{"formula": "Na₃Sc(PO₄)₂", "sg": "No. 12", "xc": "HSE06", "theoretical energy band gap [eV]": 6.34}